First-principles data

When Mo3InTe3 in P63/m is calculated with PET-OMAD-S (machine-learned potential), the unit cell volume is 345.7 Å³ and the number of atoms in the cell is 14.
When SmFe2Co2B in Cmm2 is calculated with r2SCAN, the unit cell volume (24 atoms) is 314.6 Å³.
When Cu2HgSiS4 in I-42m is calculated with PBEsol, the unit cell volume is 300.1 Å³ and the number of atoms in the cell is 16.
When Ga$_2$In$_2$P$_3$Sb in Cmm2, No. 35 is calculated with PET-OMat-S (machine-learned potential), the unit cell volume is 412.8 Å³ and the number of atoms in the cell is 16.
We ran PBEsol on Cd$_4$Pb$_2$SSe$_5$ in P3m1, No. 156 and found that its unit cell volume is 362.3 Å³ and its number of atoms in the cell is 12.
We ran HSE06 on BiScK$_2$Te$_4$ in P2/m, No. 10 and found that its unit cell volume is 279.3 Å³ and its number of formula units Z is 1.
When Ca$_2$TlNaF$_8$ in Pmmm, No. 47 is calculated with r2SCAN, the unit cell volume (Z = 1) is 160.9 Å³ and the volume per atom is 13.41 Å³.
We ran PBE on GeSi$_2$ in I-4m2, No. 119 and found that its unit cell volume is 256.7 Å³ and its number of formula units Z is 4.
We ran r2SCAN on AgCuBa$_2$Ge$_6$ in Amm2, No. 38 and found that its unit cell volume (20 atoms) is 442.4 Å³.
We ran r²SCAN+rVV10 on Pt$_2$PTe$_2$ in P6$_3$/mmc, No. 194 and found that its unit cell volume is 213.4 Å³, its number of formula units Z is 2 and its volume per atom is 21.34 Å³.
We ran r2SCAN on perovskite NiNdO$_3$ in Pnma, No. 62 and found that its unit cell volume is 220.6 Å³ and its number of formula units Z is 4.
When Ga4P3As in P-4m2 is calculated with GFN1-xTB (tight binding), the unit cell volume is 183.0 Å³ and the number of formula units Z is 1.
We ran HSEsol+SOC on ZnLa$_2$Si in Pmc2$_1$, No. 26 and found that its unit cell volume (Z = 2) is 208.8 Å³.
When RuCo2IrSi8 in R3m is calculated with PET-OMat-S (machine-learned potential), the unit cell volume (hexagonal axes, 36 atoms) is 510.6 Å³.
When W$_4$Zn$_3$CdS$_{16}$ in P2, No. 3 is calculated with PBEsol, the unit cell volume is 469.7 Å³ and the number of formula units Z is 1.
When IrNb$_2$Ta$_2$ in Fmmm, No. 69 is calculated with PBEsol (remark: doubtful: it relaxed to a cell whose proportions differ from the given one's by over 8%), the unit cell volume (20 atoms) is 336.6 Å³.